DFT results

Within r²SCAN+D4, C$_2$H$_4$O$_2$Se in P-1 is found to have a unit-cell volume of 203.6 Å³ and a number of formula units Z of 2. NaO$_9$W$_3$ in P6/mmm was studied in PET-OMat-S (machine-learned potential), where its unit-cell volume equals 189.0 Å³ and its number of atoms in the cell equals 13.